Gd1 O6 Rb3 Sc2 [C2/m] by PBEsol, at the ground state's structure => predicted Ce³⁺ 5d level position below the host CBM 0.23 eV
Ba8Sr7Y9Al8O39N [Pm], site: Y1 by PBEsol, at the ground state's structure => predicted Ce³⁺ 5d level position below the host CBM 0.71 eV